Computed values

r²SCAN+rVV10 gives RbGdS₂ [R3̄m] a largest on-site spin moment (sphere-integrated) of 6.97 Bohr magnetons. r2SCAN predicts that Te2SO4F6 [P212121] has an energy separation ΔE to the next valence band of 0.00 eV. r²SCAN+rVV10 predicts that CaBi2Te4 [R-3m] has a minimum Bi–Te interatomic distance of 3.06 Å and a minimum Ca–Te interatomic distance of 3.16 Å. HSE06 gives Ag2Pd2SnSb [P4mm] a lowest Γ-point phonon frequency excluding acoustic modes (imaginary reported as negative) of 49.01 cm⁻¹. LDA predicts that Rh2PdAuNi4Ge4 [I4mm] has a calculated VBM–CBM gap of 0.00 eV. r²SCAN+rVV10 gives C2H10AlN [P21/c] an electron effective mass me* along the b direction of 1.1 m0, a conduction-band effective mass at 10° from [101̄] of 1.7 m0 and a conduction-band effective mass at 5° from [101] of 2.0 m0. r2SCAN predicts that CaCuSeF [P4/nmm] has a me* (DOS) of 0.31 m0, a NC (300 K) of 4.3e+18 cm⁻³, an energy separation to the next conduction band of 0.90 eV, an effective mass of a hole (m*h) of 1.1 m0, a hole DOS effective mass of 4.6 m0 and an effective density of states in the valence band at 300 K of 2.4e+20 cm⁻³. r2SCAN gives La₃Pd₇P₄ [C2/m] a DOS at EF of 0.31 per eV per atom. r2SCAN predicts that CaMgCu [Cmcm] has an imaginary part of the interband dielectric function at 0.5 eV of 61, an imaginary part of the interband dielectric function at 0.75 eV of 47, an imaginary part of the interband dielectric function at 1 eV of 28, an imaginary part of the interband dielectric function at 1.25 eV of 21, an imaginary part of the interband dielectric function at 1.5 eV of 18 and an imaginary part of the interband dielectric function at 2 eV of 8.5. r2SCAN gives Na2CaNbF8 [I-4m2] an effective density of states in the valence band at 300 K of 1.7e+21 cm⁻³. r2SCAN predicts that Co₃Ni₃Rh₂ [Pmmn] has a Rh local moment of 0.90 Bohr magnetons. r²SCAN+rVV10 predicts that IrSb₃S₆ [P2₁/m] (at a temperature of 300 K) has a phononic part of the thermal conductivity of 2.3 W/(m·K), a phonon thermal conductivity of the isotopically pure crystal of 2.4 W/(m·K), a κ_lat (grain size 100 nm) of 1.9 W/(m·K), a phonon thermal diffusivity of 1.4 mm²/s, a CV of 1.68 MJ/(m³ K) and a heat-capacity-weighted anharmonic linewidth-to-frequency ratio in percent of 2.8. r²SCAN with HSE06 band edges predicts that the ScCo/O-terminated diamond(110) interface (remark: this method failed its lab check) has a φBn of 3.59 eV and a φBp of 1.71 eV. r2SCAN predicts that a (001) slab of Gd₅Y₁₁O₂₄ [P1] (O termination above YO, O and Y₂O, from the bulk band edges) has a surface electron affinity of 0.81 eV. r²SCAN+rVV10 predicts that Cs2PdSb2 [Cmcm] (at 300 K) has a phonon frequency below which 50% of the heat is carried for a grain size of 100 nm of 27 cm⁻¹ and a phonon frequency below which 90% of the heat is carried for a grain size of 100 nm of 174 cm⁻¹. r2SCAN predicts that Zr3Au2Al4 [C2/m] has a resistivity × MFP, worst axis of 25.7 ×10⁻¹⁶ Ω m².